{"compound": "La6SiP2S3", "space_group": "C2/m", "method": "r2SCAN+rVV10", "400–700 nm absorption cross section per volume of a sphere in water in the small-particle limit [μm²/μm³]": 12, "700–1350 nm absorption cross section per volume of a sphere in water in the small-particle limit [μm²/μm³]": 15}
{"compound": "Re3B in contact with ZnO(0001)", "method": "r2SCAN with HSE06 band edges", "remark": "this method failed its lab check", "ΦBn [eV]": 0.14, "ΦBp [eV]": 2.36}
{"compound": "Suzuki-type MnNa6Br8", "method": "r2SCAN+U+rVV10", "E above hull [meV per atom]": 3, "crystal density [g/cc]": 3.44}
{"compound": "NiCoGe2Si2", "space_group": "R-3m", "method": "r²SCAN", "wavenumber of the lowest-lying optical phonon at the Brillouin zone centre (negative if imaginary) [cm^-1]": 93.87}
{"compound": "Al3PtSc3Ge2", "space_group": "P-62m", "method": "PBEsol + SOC", "λep": 0.48, "proportion of the total e-ph coupling strength λ carried by the three lowest-lying branches [%]": 23, "Tc [K]": 1.2, "superconducting Tc from anisotropic theory [K]": 1.8, "critical temperature Tc estimated with McMillan's equation [K]": 1.4, "Allen–Dynes Tc [K]": 1.4}
{"compound": "Ga2O3", "space_group": "R3m", "method": "r²SCAN", "dNN(Ga–O) [Å]": 1.81}
{"compound": "In3BN2P2", "space_group": "P3m1", "system": "under an applied pressure of 3 GPa", "method": "r²SCAN", "cell parameter a [Å]": 3.552, "unit-cell parameter c [Å]": 12.16, "crystal density [g/cc]": 5.564, "avg. NN distance rNN [Å]": 2.032, "shortest B–neighbor distance in the first coordination shell [Å]": 1.536, "largest B–ligand distance in the first coordination shell [Å]": 1.536}
{"compound": "BiRb2F5", "space_group": "Pnma", "method": "r²SCAN", "E above hull [meV per atom]": 0.0, "cohesive energy of the solid [eV/atom]": 3.85, "crystal density [g/cc]": 5.31, "spin-orbit-corrected formation energy per atom [eV/atom]": -2.752}
{"compound": "Cd3LiRbO4", "space_group": "Cm", "method": "r²SCAN", "volume [Å^3/atom]": 15}
{"compound": "Ca3IrC3N3", "space_group": "P63/m", "system": "hole-type charge carriers", "method": "HSE06 + SOC", "thermopower at 600 K for a doping level of 1e+18 cm⁻³ [μV/K]": 797, "thermopower at 600 K for a doping level of 1e+19 cm⁻³ [μV/K]": 598, "thermopower at 600 K for a doping level of 1e+20 cm⁻³ [μV/K]": 400, "thermopower at 600 K for a doping level of 1e+21 cm⁻³ [μV/K]": 197}
{"compound": "NbScC2", "space_group": "R-3m", "method": "r²SCAN", "net spin moment [μB per atom]": 0.0}
{"compound": "Ca3PtN", "space_group": "Pnma", "method": "r²SCAN", "imaginary part of the interband dielectric function at 3 eV": 11, "imaginary part of the interband dielectric function at 5 eV": 2.9}
{"compound": "Cs2B12H12", "space_group": "Fm-3", "method": "diffusion Monte Carlo on cohesion (with LDA's fixed nodes, against r2SCAN)", "diffusion Monte Carlo correction to the cohesive energy [eV/atom]": -0.06}
{"compound": "Zr2AuAg", "space_group": "P4/mmm", "method": "r²SCAN", "volume [Å^3/atom]": 20}
{"compound": "CuMoTi4", "space_group": "P4/mmm", "method": "r²SCAN", "d(log moment)/d(log volume)": 8.14, "B [GPa]": 130}
{"compound": "IrKRb2F6", "space_group": "Fm-3m", "method": "r²SCAN", "crystal density [g/cc]": 4.764, "avg. NN distance rNN [Å]": 2.294, "cell parameter a [Å]": 8.962, "avg. NN distance at the K site (6 neighbors) [Å]": 2.463}